Computed values

| crystal | space group | system | functional | E_f [eV] |
|---|---|---|---|---|
| CaBi2O6 | P-31m | neutral He interstitial, 27-atom cell, from the pure elements | GGA-PBEsol | 0.69 |